First-principles data

Compound; Symmetry; Functional; Remark; Result
Ca2FeNbO6; R3, rhombohedral; r2SCAN+U; -; total magnetic moment 0.00 μB/formula unit
Nb3Mo7; C2/m, monoclinic; r²SCAN; -; net moment 0.00 μB per formula unit
Mn2Fe2RhZn; P4/nmm, tetragonal; r²SCAN; -; magnetic moment 0.00 μB per formula unit
MnNiSb6; C2/m, monoclinic; GGA-PBEsol; other calculations of this phase find no net moment; net magnetic moment 1.02 μB/formula unit